[DFT (PBEsol)] YZr5Zn6 (#71), neutral zirconium vacancy defect (Vac_{Zr}) (site 1 of 3), 24-atom cell, from the pure elements: ΔEf = 1.98 eV
[r2SCAN meta-GGA] tetragonal diplatinum silicide, neutral platinum vacancy defect (Vac_{Pt}), Pt-rich: ΔEf = 1.80 eV
[DFT (PBEsol)] Au7Ag3 (#2), neutral gold vacancy defect (Vac_{Au}) (site 2 of 4), 30-atom cell, Ag-rich: ΔEf = 0.85 eV
[r2SCAN+D3(BJ)-ATM] CdZn7O8 (#25), neutral oxygen vacancy defect (Vac_{O}) (site 2 of 5), 32-atom cell, from the pure elements: ΔEf = 4.19 eV